When Pt8Pd2Sb [C2/m, No. 12] is calculated with DFT-r2SCAN, the unscreened Drude plasma energy is 3.36 eV, the minimum Drude plasma frequency over polarization directions is 3.21 eV, the −ε_1/ε_2 at 633 nm is 0.57, the solar absorptance α_s (opaque) is 28 %, the luminous transmittance of a 10 nm thick film is 19 % and the spectral width of the hyperbolic regime is 0.00 eV.

When Zr3InS [Cmcm] is calculated with DFT-r2SCAN, the unscreened Drude plasma energy is 3.10 eV, the minimum Drude plasma frequency over polarization directions is 2.37 eV, the ħω of the lowest plasmon is 16.01 eV, the solar absorptance α_s (opaque) is 46 %, the luminous transmittance of a 10 nm thick film is 26 % and the spectral width of the hyperbolic regime is 0.00 eV.

We ran r2SCAN+rVV10 on Ir2Sr3Sb4 [C2/m, No. 12] and found that its unscreened Drude plasma energy is 2.45 eV, its minimum Drude plasma frequency over polarization directions is 1.23 eV, its ħω of the lowest plasmon is 13.62 eV, its solar absorptance α_s (opaque) is 52 %, its luminous transmittance of a 10 nm thick film is 36 % and its spectral width of the hyperbolic regime is 0.00 eV.

When Pd6PtBi [P4/mmm] is calculated with DFT-r2SCAN, the unscreened Drude plasma energy is 3.94 eV, the −ε_1/ε_2 at 633 nm is 0.39, the solar absorptance α_s (opaque) is 33 %, the luminous transmittance of a 10 nm thick film is 22 %, the spectral width of the hyperbolic regime is 0.00 eV and the interband ε_2 averaged over 800–2500 nm is 61.

We ran DFT-r2SCAN on AuTi6As2 [P-62m, No. 189] and found that its unscreened Drude plasma energy is 2.90 eV, its minimum Drude plasma frequency over polarization directions is 1.84 eV, its ħω of the lowest plasmon is 17.67 eV, its −ε_1/ε_2 at 633 nm is 0.15, its solar absorptance α_s (opaque) is 42 % and its luminous transmittance of a 10 nm thick film is 24 %.

We ran DFT-r2SCAN on Zn5Au4Hf [P4/mmm, No. 123] and found that its unscreened Drude plasma energy is 6.53 eV, its minimum Drude plasma frequency over polarization directions is 6.07 eV, its ħω of the lowest plasmon is 12.30 eV, its −ε_1/ε_2 at 633 nm is 0.80, its solar absorptance α_s (opaque) is 26 % and its luminous transmittance of a 10 nm thick film is 27 %.

When In2Zn2Ba [I4/mmm, No. 139] is calculated with DFT-r2SCAN, the unscreened Drude plasma energy is 5.32 eV, the minimum Drude plasma frequency over polarization directions is 5.11 eV, the ħω of the lowest plasmon is 10.60 eV, the −ε_1/ε_2 at 633 nm is 0.08, the solar absorptance α_s (opaque) is 39 % and the luminous transmittance of a 10 nm thick film is 24 %.

When SnZn2Pd4Hf [P4/mmm, No. 123] is calculated with DFT-r2SCAN, the unscreened Drude plasma energy is 5.46 eV, the minimum Drude plasma frequency over polarization directions is 4.67 eV, the ħω of the lowest plasmon is 12.96 eV, the −ε_1/ε_2 at 633 nm is 0.01, the solar absorptance α_s (opaque) is 42 % and the luminous transmittance of a 10 nm thick film is 34 %.

We ran DFT-r2SCAN on Ga2In2Ba3Ge4 [P-3m1, No. 164] and found that its unscreened Drude plasma energy is 2.64 eV, its minimum Drude plasma frequency over polarization directions is 1.47 eV, its ħω of the lowest plasmon is 11.41 eV, its solar absorptance α_s (opaque) is 56 %, its luminous transmittance of a 10 nm thick film is 28 % and its spectral width of the hyperbolic regime is 0.00 eV.

We ran DFT-r2SCAN on Pa5Zr [C2/m] and found that its unscreened Drude plasma energy is 4.84 eV, its minimum Drude plasma frequency over polarization directions is 3.79 eV, its ħω of the lowest plasmon is 14.28 eV, its −ε_1/ε_2 at 633 nm is 0.68, its solar absorptance α_s (opaque) is 24 % and its luminous transmittance of a 10 nm thick film is 12 %.

We ran DFT-r2SCAN on GaNi6Mo [P4/mmm, No. 123] and found that its unscreened Drude plasma energy is 2.78 eV, its minimum Drude plasma frequency over polarization directions is 2.35 eV, its ħω of the lowest plasmon is 15.19 eV, its −ε_1/ε_2 at 633 nm is 0.26, its solar absorptance α_s (opaque) is 33 % and its luminous transmittance of a 10 nm thick film is 13 %.

We ran DFT-r2SCAN on IrNbTaZr [F-43m, No. 216] and found that its unscreened Drude plasma energy is 4.78 eV, its ħω of the lowest plasmon is 14.33 eV, its −ε_1/ε_2 at 633 nm is 0.03, its solar absorptance α_s (opaque) is 34 %, its luminous transmittance of a 10 nm thick film is 15 % and its interband ε_2 averaged over 800–2500 nm is 60.

When Al12Ta [Im-3, No. 204] is calculated with DFT-r2SCAN, the unscreened Drude plasma energy is 3.69 eV, the ħω of the lowest plasmon is 16.44 eV, the −ε_1/ε_2 at 633 nm is 0.47, the solar absorptance α_s (opaque) is 27 %, the luminous transmittance of a 10 nm thick film is 10 % and the interband ε_2 averaged over 800–2500 nm is 82.

We ran r2SCAN+rVV10 on Y2C [P-3m1, No. 164] and found that its unscreened Drude plasma energy is 1.54 eV, its minimum Drude plasma frequency over polarization directions is 1.26 eV, its ħω of the lowest plasmon is 12.13 eV, its solar absorptance α_s (opaque) is 63 %, its luminous transmittance of a 10 nm thick film is 48 % and its spectral width of the hyperbolic regime is 0.00 eV.

When Ba3Pt7Al2 [R-3m] is calculated with DFT-r2SCAN, the unscreened Drude plasma energy is 3.30 eV, the minimum Drude plasma frequency over polarization directions is 2.86 eV, the ħω of the lowest plasmon is 16.80 eV, the −ε_1/ε_2 at 633 nm is 0.15, the solar absorptance α_s (opaque) is 42 % and the luminous transmittance of a 10 nm thick film is 27 %.

We ran r2SCAN+rVV10 on Dy6FeTe2 [P-62m] and found that its unscreened Drude plasma energy is 1.64 eV, its minimum Drude plasma frequency over polarization directions is 1.24 eV, its ħω of the lowest plasmon is 14.72 eV, its solar absorptance α_s (opaque) is 48 %, its luminous transmittance of a 10 nm thick film is 30 % and its spectral width of the hyperbolic regime is 0.00 eV.